First-principles data

Na2BaOsO5 [#71] / HSE06 hybrid DFT / calculated direct gap E_g^dir 1.49 eV
InNbO3 [#12] / r2SCAN meta-GGA / calculated direct gap E_g^dir 0.43 eV
Ba2TeI2 [R-3m] / HSE06+D3 / calculated direct gap E_g^dir 3.70 eV / ρ_calc 4.78 g/cc / ΔE vs. competing phases 80 meV/atom
MgSc2O4 [#36] / HSE06 hybrid DFT / calculated direct gap E_g^dir 4.89 eV